Computed values

When AlMo (P4/nmm, No. 129) is calculated with DFT-r2SCAN, the compression modulus is 179 GPa.
We ran DFT-r2SCAN on SnRh (Pnma, No. 62) and found that its compression modulus is 130 GPa.
When Pt4Ru (R-3m, No. 166) is calculated with DFT-r2SCAN, the compression modulus is 283 GPa.
When CaAl2O4 (P21/m) is calculated with DFT-r2SCAN, the compression modulus is 169 GPa.
When ScOsO4 (P21212) is calculated with DFT-r2SCAN, the compression modulus is 213 GPa.
When Ru2B3 (P63/mmc, No. 194) is calculated with DFT-r2SCAN, the compression modulus is 316 GPa.
When Au4NbMg3 (P4/mmm, No. 123) is calculated with DFT-r2SCAN, the compression modulus is 111 GPa.
We ran DFT-r2SCAN on W4TaSi10 (I4/mmm, No. 139) and found that its compression modulus is 226 GPa.
When Au2PtMg3 (P4/mmm, No. 123) is calculated with DFT-r2SCAN, the compression modulus is 103 GPa.
When Ba16CrV7F48 (P-1) is calculated with r²SCAN+U, the compression modulus is 39 GPa.
We ran DFT-r2SCAN on HfB (R-3m, No. 166) and found that its compression modulus is 179 GPa.
We ran DFT-r2SCAN on ZnIrTi4 (P4/mmm, No. 123) and found that its compression modulus is 151 GPa.
When Sc3PdAg3O8 (C2/m, No. 12) is calculated with DFT-r2SCAN, the compression modulus is 104 GPa.
We ran r²SCAN+rVV10 on Au2(Se6)(AsF6)2 (P-1) and found that its compression modulus is 29 GPa.
We ran DFT-PBEsol on Cs2SiH6 (Fm-3m) and found that its compression modulus is 19 GPa.
When Ga2VTi2 (P4/mbm, No. 127) is calculated with DFT-r2SCAN, the compression modulus is 127 GPa.
When A15 AuV3 is calculated with DFT-r2SCAN, the compression modulus is 209 GPa.
We ran DFT-r2SCAN on GaY6Se5 (C2/m, No. 12) and found that its compression modulus is 75 GPa.
When Zn3Mn (P63/mmc, No. 194) is calculated with DFT-r2SCAN, the compression modulus is 94 GPa.
We ran DFT-r2SCAN on Cu3Ru6Sb8 (P-3m1, No. 164) and found that its compression modulus is 141 GPa.
We ran DFT-r2SCAN on Cu2BiF6 (C2/m, No. 12) and found that its compression modulus is 59 GPa.
We ran DFT-r2SCAN on Zr3Sr2O8 (C2/m, No. 12) and found that its compression modulus is 115 GPa.
When In2PtNiMg4 (P-6m2, No. 187) is calculated with DFT-r2SCAN, the compression modulus is 80 GPa.
We ran DFT-r2SCAN on Sc3InS (Pm-3m) and found that its compression modulus is 81 GPa.
When ordered Cd0.125Zn0.875Se (F-43m, No. 216) is calculated with DFT-r2SCAN, the compression modulus is 63 GPa.